Calculations on Sr2ZnGa3Al4 [P-4m2] with DFT-r2SCAN yield an absorption cross section per unit volume of a small sphere in water from 400 to 700 nm of 9.2 μm²/μm³ and an absorption cross section per unit volume of a small sphere in water from 700 to 1350 nm of 5.5 μm²/μm³. Calculations on ZnPd₂IrSc₄ [#166] with DFT-r2SCAN yield an absorption cross section per unit volume of a small sphere in water from 400 to 700 nm of 25 μm²/μm³ and an absorption cross section per unit volume of a small sphere in water from 700 to 1350 nm of 7.6 μm²/μm³. With DFT-r2SCAN, we obtain for Au₅Pd₂Ca₄ [#10] an absorption cross section per unit volume of a small sphere in water from 400 to 700 nm of 24 μm²/μm³ and an absorption cross section per unit volume of a small sphere in water from 700 to 1350 nm of 9.3 μm²/μm³. Calculations on Mn₂Y₂B₂C [#12] with DFT-r2SCAN yield an absorption cross section per unit volume of a small sphere in water from 400 to 700 nm of 14 μm²/μm³ and an absorption cross section per unit volume of a small sphere in water from 700 to 1350 nm of 5.7 μm²/μm³. With DFT-r2SCAN, we obtain for CuInSn2 [R3m] an absorption cross section per unit volume of a small sphere in water from 400 to 700 nm of 9.6 μm²/μm³ and an absorption cross section per unit volume of a small sphere in water from 700 to 1350 nm of 2.3 μm²/μm³. Calculations on Nb2VW2Mo4 [C2/m] with DFT-r2SCAN yield an absorption cross section per unit volume of a small sphere in water from 400 to 700 nm of 11 μm²/μm³ and an absorption cross section per unit volume of a small sphere in water from 700 to 1350 nm of 3.8 μm²/μm³. With DFT-r2SCAN, we obtain for Sn₆Au₅ [#12] an absorption cross section per unit volume of a small sphere in water from 400 to 700 nm of 11 μm²/μm³ and an absorption cross section per unit volume of a small sphere in water from 700 to 1350 nm of 2.4 μm²/μm³. With DFT-r2SCAN, we obtain for GaMoTiC [#186] an absorption cross section per unit volume of a small sphere in water from 400 to 700 nm of 10 μm²/μm³ and an absorption cross section per unit volume of a small sphere in water from 700 to 1350 nm of 4.8 μm²/μm³. With DFT-r2SCAN, we obtain for YMgAgZn [F-43m] an absorption cross section per unit volume of a small sphere in water from 400 to 700 nm of 20 μm²/μm³ and an absorption cross section per unit volume of a small sphere in water from 700 to 1350 nm of 5.9 μm²/μm³. With DFT-r2SCAN, we obtain for LaNi4P2 [P42/mnm] an absorption cross section per unit volume of a small sphere in water from 400 to 700 nm of 18 μm²/μm³ and an absorption cross section per unit volume of a small sphere in water from 700 to 1350 nm of 6.3 μm²/μm³. With DFT-r2SCAN, we obtain for V₄Sc₂Si₃C₃ [#15] an absorption cross section per unit volume of a small sphere in water from 400 to 700 nm of 15 μm²/μm³ and an absorption cross section per unit volume of a small sphere in water from 700 to 1350 nm of 5.7 μm²/μm³. With DFT-r2SCAN, we obtain for LaTc2Si2B [P4/mmm] an absorption cross section per unit volume of a small sphere in water from 400 to 700 nm of 15 μm²/μm³ and an absorption cross section per unit volume of a small sphere in water from 700 to 1350 nm of 4.9 μm²/μm³. With DFT-r2SCAN, we obtain for Zn₂MgBa₃ [#123] an absorption cross section per unit volume of a small sphere in water from 400 to 700 nm of 34 μm²/μm³ and an absorption cross section per unit volume of a small sphere in water from 700 to 1350 nm of 9.1 μm²/μm³. With DFT-r2SCAN, we obtain for PtIrHf₂ [#63] an absorption cross section per unit volume of a small sphere in water from 400 to 700 nm of 14 μm²/μm³ and an absorption cross section per unit volume of a small sphere in water from 700 to 1350 nm of 5.1 μm²/μm³. Calculations on Cu2AuSi [Pnma] with DFT-r2SCAN yield an absorption cross section per unit volume of a small sphere in water from 400 to 700 nm of 13 μm²/μm³ and an absorption cross section per unit volume of a small sphere in water from 700 to 1350 nm of 5.9 μm²/μm³. With DFT-r2SCAN, we obtain for ordered Mg₂Ga₀.₅Al₀.₅ [#38] an absorption cross section per unit volume of a small sphere in water from 400 to 700 nm of 5.3 μm²/μm³ and an absorption cross section per unit volume of a small sphere in water from 700 to 1350 nm of 1.9 μm²/μm³. With DFT-r2SCAN, we obtain for MnZr₆Se₂ [#189] an absorption cross section per unit volume of a small sphere in water from 400 to 700 nm of 14 μm²/μm³ and an absorption cross section per unit volume of a small sphere in water from 700 to 1350 nm of 4.2 μm²/μm³. With DFT-r2SCAN, we obtain for ZrYAs [#129] an absorption cross section per unit volume of a small sphere in water from 400 to 700 nm of 15 μm²/μm³ and an absorption cross section per unit volume of a small sphere in water from 700 to 1350 nm of 6.7 μm²/μm³. With DFT-r2SCAN, we obtain for CuNi₂B₂ [#127] an absorption cross section per unit volume of a small sphere in water from 400 to 700 nm of 19 μm²/μm³ and an absorption cross section per unit volume of a small sphere in water from 700 to 1350 nm of 6.7 μm²/μm³. With DFT-r2SCAN, we obtain for Rh₄NbTi₅ [#123] an absorption cross section per unit volume of a small sphere in water from 400 to 700 nm of 12 μm²/μm³ and an absorption cross section per unit volume of a small sphere in water from 700 to 1350 nm of 5.0 μm²/μm³. Calculations on CuHfSi [#129] with DFT-r2SCAN yield an absorption cross section per unit volume of a small sphere in water from 400 to 700 nm of 13 μm²/μm³ and an absorption cross section per unit volume of a small sphere in water from 700 to 1350 nm of 8.2 μm²/μm³. Calculations on BaPd2InSb [P4/nmm] with DFT-r2SCAN yield an absorption cross section per unit volume of a small sphere in water from 400 to 700 nm of 32 μm²/μm³ and an absorption cross section per unit volume of a small sphere in water from 700 to 1350 nm of 6.2 μm²/μm³. With DFT-r2SCAN, we obtain for MoZr₂ [#63] an absorption cross section per unit volume of a small sphere in water from 400 to 700 nm of 13 μm²/μm³ and an absorption cross section per unit volume of a small sphere in water from 700 to 1350 nm of 4.5 μm²/μm³. With r2SCAN+rVV10, we obtain for Sn3Se2S [Immm] an absorption cross section per unit volume of a small sphere in water from 400 to 700 nm of 8.3 μm²/μm³ and an absorption cross section per unit volume of a small sphere in water from 700 to 1350 nm of 2.3 μm²/μm³.